- Sr2Ca3Sb4 (P21/c): r2SCAN+rVV10 NN Sb–Sb separation 2.89 Å, nearest-neighbour Ca–Sb distance 3.07 Å, nearest-neighbour Sr–Sb distance 3.28 Å
- rhombohedral ordered TlGaSe$_{1.5}$Te$_{0.5}$ (No. 160), (0001) in-plane biaxial strain of +1.6%: r2SCAN+D3(BJ)-ATM volume per atom 29.9 Å3/atom